formula, space group, case, functional, result
Sc2MnAg, "P4/mmm, no. 123", -, r2SCAN, single-crystal elastic constant C11 102 GPa; single-crystal elastic constant C12 59.4 GPa; single-crystal elastic constant C13 60.3 GPa; single-crystal elastic constant C33 101 GPa; single-crystal elastic constant C44 43.5 GPa; single-crystal elastic constant C66 48.7 GPa
NbMnRuIr, F-43m, "(110) surface, 4.4 Å film", SevenNet-l3i5 (machine-learned potential), γ_surf 2.19 J/m²